{"compound": "Mg3Pb5S8", "space_group": "R3m", "method": "r2SCAN", "ρ [g/cm^3]": 4.797, "⟨dNN⟩ [angstrom]": 2.598, "lattice constant a [angstrom]": 4.081, "lattice parameter c [angstrom]": 98.31, "average distance from the Pb site to its 4 nearest neighbors [angstrom]": 2.868}
{"compound": "Na4BiSc3S8", "space_group": "R-3m", "method": "r²SCAN shifted to the HSE06 gap", "n(0)": 2.44, "electronic part of the relative permittivity (εel)": 5.97, "RI at 589 nm": 2.62, "Δn (long-wavelength limit)": 0.217, "birefringence at 589 nm": 0.297, "Vd": 10}